At the SevenNet-0 (machine-learned potential) level, PdNiAuIn [Pmmm] (remark: doubtful: it relaxed to a cell whose proportions differ from the given one's by over 8%) shows a conventional cell volume of 64.36 Å³ and a number of atoms in the cell of 4.